Computed values

[DFT (r2SCAN)] BaC6 (R-3m, rhombohedral): cell volume V (hexagonal axes) = 255.8 Å³, number of atoms in the cell = 21